compound & space group & functional & result \\
\hline
TiTa8AlC6 & P-6m2 & DFT-PBE & unit cell volume (Z = 1) 209.3 Å³; volume per atom 13.08 Å³ \\
La$_{5}$TlSe$_{3}$S & Cm, #8 & DFT-PBEsol & unit cell volume (Z = 2) 559.9 Å³ \\
V$_{2}$Pd & Fmmm, #69 & DFT (r2SCAN) & unit cell volume (12 atoms) 167.3 Å³; volume per atom 13.94 Å³ \\
Ta$_{2}$CSn & R-3m, #166 & optB86b-vdW & unit cell volume (hexagonal axes) 189.9 Å³; number of formula units Z 3; volume per atom 15.83 Å³ \\
YBiOS2 & Ima2 & mBEEF & unit cell volume 416.8 Å³; number of atoms in the cell 20; volume per atom 20.84 Å³ \\
Tl$_{2}$(OH)Br & P2$_{1}$/m, #11 & r2SCAN+rVV10 & unit cell volume 221.8 Å³; number of formula units Z 2; volume per atom 22.18 Å³ \\
TiVC$_{2}$ & Pmmm, #47 & PET-MAD-S 1.6 (machine-learned potential) & unit cell volume 40.75 Å³; number of formula units Z 1; volume per atom 10.19 Å³ \\
LiSr$_{2}$Rh & Fm-3m, #225 & DFT-PBEsol & unit cell volume (Z = 4) 409.0 Å³; volume per atom 25.56 Å³ \\
SnWO$_{5}$ & Pmn2$_{1}$, #31 & PET-OMAD-S (machine-learned potential) & unit cell volume 196.7 Å³; number of atoms in the cell 14 \\
yttrium oxyselenide & I4/mmm, #139 & SevenNet-l3i5 (machine-learned potential) & unit cell volume 181.0 Å³; number of formula units Z 2; volume per atom 18.10 Å³ \\
Hg$_{2}$SSe & Pmc2$_{1}$, #26 & Stillinger-Weber (force field) & unit cell volume 212.7 Å³; number of atoms in the cell 8 \\
AlSc$_{2}$InN$_{4}$ & P4/mmm, #123 & SevenNet-0 (machine-learned potential) & unit cell volume (8 atoms) 90.41 Å³; volume per atom 11.30 Å³ \\